| compound | space group | functional | remark | result |
|---|---|---|---|---|
| Pa2PuS3 | C2/m | DFT (r2SCAN) | - | magnetic moment 0.00 μB/formula unit |
| ScIr2Pb intermetallic | No. 225 | hybrid DFT (HSE06) | another spin order may be lower | total magnetic moment 1.03 μB per formula unit |